According to DFT-r2SCAN, beta-platinum(IV) oxide(110) surface (9.5 Å thick film) has a surface energy σ of 1.49 J m⁻².
According to r2SCAN+rVV10, the (010) surface of Tb5Te6 (C2/m) has a surface energy σ of 0.54 J m⁻².
According to DFT-HSE06, Al2Ga3P5(100) surface (C2, #5) (17.2 Å thick film) has a surface energy σ of 1.41 J m⁻².
According to DFT-r2SCAN, PtPd3S4(101) surface (P4_2/m, #84) (terminated by Pd over 2 S) has a surface energy σ of 1.01 J m⁻².
At the DFT-r2SCAN level, SnZnY(10-14) surface (P6_3/mmc, #194) shows a surface energy σ of 1.04 J m⁻².
At the r2SCAN+rVV10 level, the (010) surface of La5RuTe2 (Pbam) (ending in La over Te) shows a surface energy σ of 0.84 J m⁻².
At the r2SCAN+rVV10 level, the (001) surface of Al2Si4O10(O2) (P-1) (ending in 2 O over O) shows a surface energy σ of 0.13 J m⁻².
According to DFT-HSE06, CaBa3(110) surface (P4/mmm, #123) (16.9 Å thick film) (remark: doubtful: it includes the strain energy of another functional's geometry) has a surface energy σ of 0.34 J m⁻².